Crystal, Space group, Case, Theory, Remark, Result
O5SrZr2, P1, -, r²SCAN, -, formation energy from the elements -3.6 eV per atom
CaNO2Ta, P21/c, -, r²SCAN, has imaginary modes, most negative vibrational frequency of the lattice -165 cm⁻¹; maximum phonon frequency 933 cm⁻¹
AlCa4Cu3, Pmm2, -, r²SCAN, -, ρλ figure of merit along the worst transport axis 27.1 ×10⁻¹⁶ Ω m²
As2BaBi, C2/m, -, r2SCAN+rVV10, -, formation energy from the elements -0.7 eV per atom
FrPo2Sc, P63/mmc, -, r2SCAN shifted to the HSE06 gap with spin–orbit coupling, -, "refractive index in the long-wavelength limit 3.15; high-frequency dielectric constant 9.95; n at 589 nm 2.94; birefringence in the long-wavelength limit 0.256; birefringence at a wavelength of 589 nm 0.076; E_onset (direct absorption, α = 1/μm) 0.89 eV"
FeLi4O6Sn, C2, -, r2SCAN+U, -, electron density-of-states effective mass 4.9 m₀; effective density of states for electrons at T = 300 K 2.7e+20 cm^-3; CB1–CB2 separation within the CBM spin channel 1.42 eV; mh 2.6 m₀; valence-band density-of-states effective mass 5.3 m₀; effective density of states for holes at T = 300 K 3e+20 cm^-3
Cd3Sn, Pm-3m, -, r²SCAN, -, VRH shear modulus G 4.86 GPa; Hill-averaged Young's modulus 14.15 GPa; direction-averaged Drude plasma frequency 9.444 eV; mean ρ0 × λ over crystal directions 7.844 10⁻¹⁶ Ω m²; Poisson's ratio (Hill) 0.455; polycrystalline P-wave velocity 2.693 km/s
BaGeTe2, C2/c, -, r2SCAN+rVV10, -, magnitude of the Ge quadrupole coupling constant 37.7 MHz; highest NQR transition frequency for Ge 6.28 MHz; Te-site Vzz 26.8 ×10²¹ V/m²; η of the EFG at Te 0.88
Pu3Rb2Se6, C2/m, -, r2SCAN+rVV10, -, electronic density of states N(EF) with SO coupling 0.54 per eV per atom
Ni3Sn-type InNi3, -, -, r²SCAN, -, rms displacement of Ni along c at 298 K 0.072 Å; Ni RMS displacement ⊥ c at 298 K 0.082 Å; rms displacement of In along c at 298 K 0.074 Å; In RMS displacement ⊥ c at 298 K 0.071 Å
Au8CuIn2, C2/m, -, r²SCAN, -, Drude plasma frequency 6.99 eV; √⟨v_F²⟩ 11.2 ×10⁵ m/s; ρ·λ 11.9 ×10⁻¹⁶ Ω m²; lowest Drude plasma frequency 6.34 eV; plasma frequency along the direction where it is highest 7.80 eV; figure of merit ρλ along the optimal transport axis 9.77 ×10⁻¹⁶ Ω m²
MnNi2Pd6, C2/m, -, r²SCAN, -, volume scaling exponent of the magnetic moment 0.28; B 167 GPa
GaMg2N4P, Pmn21, H(i), r2SCAN with HSE06 band edges, -, charge-state transition level (+1/-1) referenced to the VBM 2.75 eV; charge-state transition level (+1/-1) under the CBM 1.30 eV
C13H18BrClO3, P21, -, r2SCAN+rVV10, -, Br-site Vzz 69.7 ×10²¹ V/m²; η of the EFG at Br 0.02; magnitude of the Br quadrupole coupling constant 520 MHz; highest NQR transition frequency for Br 260 MHz; Cl-site Vzz 32.9 ×10²¹ V/m²; η of the EFG at Cl 0.01
BaCuSbSe3, Pbam, 121Sb Mössbauer spectrum, r2SCAN+rVV10, -, average Mössbauer isomer shift (IS) referenced to InSb -3.72 mm/s
TaNb6Rh2, C2/m, -, r²SCAN, -, unscreened Drude plasma frequency ħω_p 4.12 eV; smallest principal Drude plasma energy ħω_p 3.99 eV; lowest volume plasmon energy Ep 13.56 eV; plasmonic quality factor −ε1/ε2 at 633 nm 0.51; solar absorptivity of the opaque material 30 %; visible light transmission (VLT) through a 10 nm film 16 %
FeLaSi2, R-3m, -, r²SCAN, -, lanthanum 5d occupation number per atom 2.4; La 5d-band center vs. EF (occupied states) -2.17 eV; lanthanum 4f occupation number per atom 0.2; La 4f-band center vs. EF (occupied states) -1.77 eV; iron 3d occupation number per atom 6.9; Fe 3d-band center vs. EF (occupied states) -2.26 eV
F5Sr2, Ibam, -, r²SCAN, -, electronic DOS at the Fermi energy 0.095 per eV per atom
GaO24P6Sb3, R3, -, HSE06, -, computed lowest direct bandgap 4.94 eV; computed band gap with SOC 4.90 eV; computed minimum vertical band gap in the presence of SOC 4.94 eV
amorphous Ge39As29Te32, -, -, r2SCAN+rVV10, a learned potential made the glass; its conductivities tend to be high, Cahill minimum lattice thermal conductivity at 300 K 0.35 W/m·K; high-temperature limit of the Cahill-Pohl minimum thermal conductivity 0.36 W/m·K; longitudinal sound velocity vl 2.86 km/s; shear wave speed 1.61 km/s
Ag2LiSe4Ta, I-4, "-4.5% strain along the [100] axis, no transverse cell relaxation", r²SCAN, doubtful, mh* (harmonic average over directions) 0.876 m₀
In2Ir12Si7, P-6, -, r²SCAN, -, iridium 5d occupation number per atom 8.1; Ir 5d-band center vs. EF (occupied states) -3.32 eV; indium 5s occupation number per atom 1.1; In 5s-band center vs. EF (occupied states) -5.88 eV; indium 5p occupation number per atom 1.9; In 5p-band center vs. EF (occupied states) -4.70 eV
Li2Pd3Sn2, R3m, "(11-20) surface, slab: large", RPBE, -, ΔE_O (RPBE) 0.43 eV; ΔE_ads(OH) at the RPBE level -0.46 eV; RPBE adsorption energy difference ΔE_O − ΔE_OH 0.89 eV
cubic diamond (C), -, Gd(C), r2SCAN with HSE06 band edges, 4f levels left out, charge-state transition level (+2/+1) referenced to the VBM 0.20 eV; charge-state transition level (+2/+1) under the CBM 5.11 eV; charge-state transition level (+1/0) referenced to the VBM 1.41 eV; charge-state transition level (+1/0) under the CBM 3.90 eV; charge-state transition level (0/-1) referenced to the VBM 2.48 eV; charge-state transition level (0/-1) under the CBM 2.82 eV